formula & space group & system & theory & remark & E$_{f}$ [eV] \\
\hline
CoSn & P6/mmm & neutral Co vacancy defect, Co-rich & r2SCAN & - & 0.28 \\
W$_{3}$Ge & Pm$\bar{3}$n & neutral Ge vacancy defect, 32-atom cell, W-rich & r2SCAN & - & 2.49 \\
Nb$_{5}$WC$_{3}$N$_{3}$ & P3m1 & neutral N vacancy defect (site 1 of 3), 48-atom cell, from the pure elements & PET-OMAD-S (machine-learned potential) & - & 3.46 \\
Ti$_{2}$NbSn & P4/mmm & neutral antisite Ti on the Sn sublattice, 32-atom cell, from the pure elements & r2SCAN & - & 1.82 \\
Ti3TaRu2 & P4/mmm & neutral Ti vacancy (8-fold site), 24-atom cell, from the pure elements & r2SCAN & - & 4.19 \\
iron(III) phosphite (Fe$_{2}$(HPO$_{3}$)$_{3}$) & P6$_{3}$/m & neutral O vacancy defect, site 12i at 0.16 0.73 0.58, O-rich & r²SCAN+U & - & 3.90 \\
Ag$_{5}$Se & P$\bar{6}$2m & neutral Se vacancy defect, 36-atom cell, Ag-rich & MACE-MPA-0 (machine-learned potential) & - & 0.77 \\
chromium aluminum carbide MAX phase & P6$_{3}$/mmc & neutral Al vacancy defect, Al-rich & r2SCAN & - & 2.70 \\
In$_{4}$GaAl$_{2}$N$_{7}$ & Cm & neutral antisite Ga on the In sublattice (site 3 of 4), 28-atom cell, from the pure elements & r2SCAN & - & -1.03 \\
MgHg3Se2Te2 & Pmm2 & neutral Cu interstitial, 32-atom cell, from the pure elements & PBEsol & - & 1.24 \\
SrGe$_{2}$I$_{6}$ & - & neutral antisite Ge on the I sublattice (next to 1 Ge and 2 Sr) in a sheet, 27-atom cell, from the pure elements & HSE06 & doubtful: it includes the strain energy of another functional's geometry & 4.25 \\
In$_{4}$GaAs$_{5}$ & I$\bar{4}$ & neutral As vacancy defect (next to 4 In), 40-atom cell, from the pure elements & vdW-DF-cx & doubtful: it includes the strain energy of another functional's geometry & 2.27 \\
BiSbS$_{3}$ & Pnma & neutral Bi vacancy defect, Bi-rich & r²SCAN+rVV10 & - & 2.85 \\
V$_{2}$Pd$_{9}$Bi & P4/mmm & neutral antisite vanadium on the Pd sublattice (site 2 of 4), 24-atom cell, from the pure elements & SevenNet-0 (machine-learned potential) & - & -0.28 \\
NbRu$_{3}$Ge$_{2}$ & P4/mmm & neutral Ru vacancy defect (13-fold site), 24-atom cell, from the pure elements & LDA & - & 1.68 \\
SrNd$_{2}$Co$_{2}$Si$_{3}$O$_{12}$ & I4$_{1}$/acd & neutral O vacancy defect, O-rich & r²SCAN+U & - & 6.27 \\
Mg$_{3}$ZnO$_{4}$ & P$\bar{4}$3m & neutral Zn vacancy defect, 32-atom cell, from the pure elements & PBEsol+D3(BJ) & doubtful: it includes the strain energy of another functional's geometry & 6.65 \\
MgLa2Au3Ga4 & P-4m2 & neutral La vacancy, 30-atom cell, from the pure elements & SOGGA & doubtful: it includes the strain energy of another functional's geometry & 4.37 \\
TlNiGaF$_{6}$ & P312 & neutral Ni interstitial, 27-atom cell, from the pure elements & HSE06 & - & 2.59 \\
Mg$_{2}$Ir$_{5}$CoB$_{2}$ & P4/mbm & neutral Co vacancy defect, 40-atom cell, from the pure elements & N12 & doubtful: it includes the strain energy of another functional's geometry & 1.60 \\
Ga$_{6}$Se$_{5}$S & P3m1 & neutral Se interstitial, 36-atom cell, from the pure elements & HSE06+D3(BJ) & doubtful: it includes the strain energy of another functional's geometry & 1.65 \\
CuAu-ordered Ga$_{2}$SbAs & P$\bar{4}$m2 & neutral Ga vacancy defect, Ga-rich & r²SCAN+rVV10 & - & 2.40 \\
Ga$_{3}$Al$_{2}$P$_{2}$Sb$_{3}$ & R3m & neutral antisite Sb on the Ga sublattice (next to 1 P and 3 Sb), 30-atom cell, from the pure elements & PBEsol & - & 2.02 \\
Cu$_{2}$Al$_{3}$ & P$\bar{3}$m1 & neutral Cu vacancy defect, Cu-rich & r2SCAN & - & 0.74 \\